1. Sr3FeNb2O9 (P-1): HSE06 hybrid DFT calculated smallest direct band-gap energy Eg,dir 1.76 eV
2. Nb6AuAl (Pm-3): r2SCAN meta-GGA CIELAB lightness L* 83, a* coordinate in CIELAB color space 2, yellowness (b*) 3, chroma C* 4
3. LiYMgCl6 (P-31c): r²SCAN shifted to the HSE06 gap n(0) 1.73, high-frequency relative permittivity 2.99, index of refraction n for 589 nm light 1.75, long-wavelength birefringence 0.023, birefringence Δn at 589 nm 0.025, constringence 44
4. SrPdGa2 (Cmcm): r2SCAN meta-GGA V/N 22 Å³ per atom
5. O3-NaScO2: r2SCAN meta-GGA shear modulus 79.6 GPa, elastic modulus 194 GPa, Poisson's ratio 0.22, ρ_calc 3.56 g/cm³, bulk modulus under hydrostatic loading 111 GPa, universal elastic anisotropy (AU) 0.62
6. Mg3Cu4Ge4 (Immm): r2SCAN meta-GGA density of states at the Fermi energy 0.28 per eV per atom
7. Y4Ni3Bi8 (P-4m2): r²SCAN+rVV10 V/N 25 Å³ per atom
8. Rb2Cd2SSe2 (C2/m), (110) slab, 8.1 Å slab: DFT (PBEsol) CBM depth below vacuum 2.4 eV
9. KAlP4O12 (C2/m): r2SCAN meta-GGA elastic tensor component C44 24.2 GPa, elastic tensor component C55 38.0 GPa, elastic tensor component C66 10.1 GPa, elastic tensor component C15 17.8 GPa, elastic tensor component C25 7.8 GPa, elastic tensor component C35 -4.7 GPa
10. KTmMnTe3 (Cmcm): r²SCAN+rVV10 absolute local spin moment on Mn with SOC included and 4f moments omitted 4.22 Bohr magnetons
11. AuAg (P-6m2): r2SCAN meta-GGA (remark: without LO-TO splitting) top zone-centre optical mode 136 cm-1
12. Ba2Ga3Sn (P3m1): r2SCAN meta-GGA shear modulus 31 GPa, elastic modulus 74 GPa
13. InCrO2 (R-3m): PBEsol+DMFT calculated band-gap energy 0.0 eV
14. La2Pd4ZnGe3 (P-4m2): r2SCAN meta-GGA bandwidth of hyperbolic dispersion 0.00 eV, mean imaginary part of the interband dielectric function from 800 to 2500 nm 33
15. bilayer with CH on top of InSe: r²SCAN+rVV10 with HSE06 band edges (remark: this method failed a lab check: barrier for holes) valence-band edge of InSe above that of CH -1.07 eV
16. Sc2Se3 (C2/m), (131) surface, ending in Sc2Se3 over Sc2Se3, from the bulk band edges: r2SCAN meta-GGA surface ionization potential (IP) 5.4 eV